Calculated properties

crystal, symmetry, functional, remark, result
BaMgCoGa₂, P4/mmm, SOGGA, -, electronic DOS in a window of about ±0.4 eV centered on the Fermi energy 0.510 states/eV per atom
Rb₂Li₂GeS₄, C2/c, HSE06 hybrid DFT, -, "calculated smallest direct band-gap energy E_g,dir 3.83 eV; calculated electronic band gap E_g with SOC included 3.83 eV"
Ca3AgGa, Cmcm, r2SCAN meta-GGA, -, unscreened intraband plasma energy 3.99 eV; lowest of the three principal unscreened plasma energies 3.32 eV; lowest bulk plasmon energy 10.55 eV; plasmonic quality factor −ε_1/ε_2 at 633 nm 1.3; solar absorptance α_s (opaque) 33 %; daylight transmission at 10 nm thickness 56 %
amorphous Ta₁₆.₂Bi₉.₇Al₃.₉Nb₂.₆O₆₇.₅, -, r2SCAN+rVV10, a learned potential made the glass; this method failed its lab check; its conductivities tend to be low, k_AF (T = 100 K) 0.312 W/m-K; k_AF (T = 150 K) 0.421 W/m-K; k_AF (T = 200 K) 0.502 W/m-K; k_AF (T = 250 K) 0.562 W/m-K; k_AF (T = 400 K) 0.663 W/m-K; k_AF (T = 500 K) 0.696 W/m-K